DFT results

Crystal; Symmetry; Theory; Calculated difference between the minimum direct gap and the fundamental gap with the optimally tuned hybrid functional [eV]
SrAg2SiSe4; I222, #23; an optimally tuned hybrid (PBE-based, with a spin-orbit correction); 0.51